Calculated properties

Task: estimate the DFT (r2SCAN) result for CoNi3Si4V4 (Pmm2).
Answer: D(E) averaged from about 0.4 eV below to about 0.4 eV above E_F 0.571 states/eV per atom